Calculated properties

We ran LDA on In$_2$Ga$_2$PSbAsN (Pm, monoclinic) and found that its heat of formation is -0.11 eV/atom. We ran r²SCAN on EuRh$_2$P$_2$ (I4/mmm, tetragonal) and found that its Bader partial charge averaged over Eu sites is 1.38 e, its Bader partial charge averaged over Rh sites is -0.25 e and its Bader partial charge averaged over P sites is -0.44 e. We ran r2SCAN+rVV10 on copper chromium disulfide (P6$_3$mc, hexagonal) and found that its heat of formation is -0.77 eV/atom. We ran r2SCAN+rVV10 on the Sn(100)/tetragonal YSi$_2$(001) interface, lattice match 3 and found that its interface separation energy is 1.14 J m-2, its shortest interfacial contact distance is 2.72 angstrom and its contact potential difference Φ(Sn) − Φ(YSi$_2$) is -0.329 eV. When Al4Bi3As (P-43m) is calculated with r2SCAN+rVV10, the bulk modulus is 52 GPa. When ordered Ba$_{0.8}$Sr$_{0.2}$Te (R-3m, rhombohedral) (T/K = 300) is calculated with r2SCAN+rVV10, the percentage ratio of third-order to harmonic forces under classical thermal sampling is 21, the Γ$_{4ph}$ as a percentage of Γ$_{total}$ for heat-carrying phonons is 17 and the tunnelling contribution as a percentage of thermal conductivity is 4. We ran r²SCAN on Na$_3$Cu$_3$P$_2$ (R-3m, rhombohedral) and found that its average electron effective mass is 0.29 m0. We ran r²SCAN on Sr$_5$IrAg (C2/c, monoclinic) and found that its first-neighbor distance r(Sr–Ir) is 2.89 angstrom and its first-neighbor distance r(Sr–Ag) is 3.19 angstrom. When LaRhIn (P-62m, hexagonal) is calculated with r²SCAN, the density of states at the Fermi energy is 0.77 per eV per atom. When the Ti–F complex (Ti$_{Zr}$–F$_{O}$) in baddeleyite (zirconia) is calculated with HSE06 (remark: shallow levels aren't counted), the maximum stable defect charge q is 1 e and the lowest stable charge state is -1 e. When RaGd2CoO5 (Immm) is calculated with r2SCAN+U, the max. atomic-sphere spin moment m$_s$ is 6.86 μB. When Ca6NbO8 (I4/mmm) is calculated with MS1, the N(E) within ~0.4 eV of E$_F$ is 0.417 states/eV per atom. We ran HSE06 + SOC on holes in Zr2TiNi3PdAs4 (Pm) and found that its S at carrier concentration 1e+18 cm⁻³ and T = 900 K is -12 μV K⁻¹, its S at carrier concentration 1e+19 cm⁻³ and T = 900 K is -12 μV K⁻¹, its S at carrier concentration 1e+20 cm⁻³ and T = 900 K is -5 μV K⁻¹ and its S at carrier concentration 1e+21 cm⁻³ and T = 900 K is 32 μV K⁻¹. We ran r2SCAN + SOC on Ag$_2$CdSnTe$_2$Se$_2$ (Fmm2, orthorhombic) (remark: The undoped crystal's own electrons and holes change the coefficient by 10 μV/K or more up to 10¹⁹ per cm³ at 300 K, up to 10²⁰ at 600 K and up to 10²⁰ at 900 K, and the second set's often at heavier doping and lower temperature too. Those values, of which some even have their sign reversed, hang on the gap, and on giving electrons and holes the same relaxation time. r2SCAN usually makes a gap too narrow. HSE06 gives these bands a gap of 0.35 eV) and found that its Seebeck coefficient S of the undoped material at 300 K is -34 μV K⁻¹, its Seebeck coefficient S of the undoped material at 600 K is -33 μV K⁻¹ and its Seebeck coefficient S of the undoped material at 900 K is -37 μV K⁻¹. When Pt$_2$AuGa$_4$ (C2/m, monoclinic) is calculated with r²SCAN, the color coordinate L* is 77, the redness (a*) is 3, the b* is 5 and the C*$_{ab}$ is 6. We ran r²SCAN on Zr$_3$Pd$_2$Al (P4/mmm, tetragonal) and found that its Bader partial charge averaged over Zr sites is 1.13 e, its Bader partial charge averaged over Pd sites is -1.29 e and its Bader partial charge averaged over Al sites is -0.81 e. We ran MACE-MPA-0 (machine-learned potential) on Sr$_3$Sc$_2$Au$_2$O$_5$Se$_2$ (I4/mmm, tetragonal) and found that its arithmetic mean of the Voigt and Reuss shear moduli is 33.78 GPa, its VRH-averaged elastic modulus E is 89.79 GPa, its C11 is 154.1 GPa, its C12 is 85.44 GPa, its C13 is 56.14 GPa and its C33 is 108.5 GPa. We ran r2SCAN+rVV10 on TeSe$_2$ (C2, monoclinic) (T/K = 300) and found that its phonon frequency below which 50% of the heat is carried is 35 cm^-1 and its phonon frequency below which 90% of the heat is carried is 65 cm^-1. We ran r2SCAN+rVV10 on glassy Si$_{0.55}$La$_{0.3}$Ti$_{0.1}$B$_{0.05}$O$_x$ (remark: a learned potential made the glass; this method failed its lab check; its conductivities tend to be low) and found that its Allen–Feldman thermal conductivity κ$_{AF}$ at T = 600 K is 0.772 W/(m·K). We ran PBEsol on CuHfP$_2$ (101) (P4/nmm, tetragonal) (9.9 Å thick film) and found that its N(E) within ~0.2 eV of E$_F$ is 0.445 states/eV per atom. We ran r2SCAN+rVV10 on Au$_4$InBi$_2$Sb (I4/mmm, tetragonal) and found that its plasma energy is 8.10 eV, its Fermi velocity v$_F$ (rms) is 11.6 ×10⁵ m/s, its ρ$_{0λ}$ product is 9.28 ×10⁻¹⁶ Ω m², its smallest principal plasma frequency is 7.94 eV, its largest principal value of ω$_p$ is 8.18 eV and its ρ × λ (best axis) is 9.13 ×10⁻¹⁶ Ω m². When InZrTe2 (R3m) is calculated with r2SCAN+rVV10, the absolute value of the nuclear quadrupole coupling constant of zirconium is 17.3 MHz and the position of the highest-frequency peak in the zirconium NQR spectrum is 5.20 MHz. When ordered CuBTe$_{0.25}$Se$_{1.75}$ (P1, triclinic) is calculated with HSE06, the static k value is 8.7. We ran r²SCAN on a stack with a mixed oxide of promethium (75%) and tungsten (25%) between amorphous SiO$_2$ and amorphous HfO$_2$ (remark: a learned potential made the glass) and found that its threshold voltage shift ΔV$_{th}$ is -0.418 V, its additional thickness is 3.04 angstrom and its ΔE per cation vs. crystalline oxide is -0.319 eV.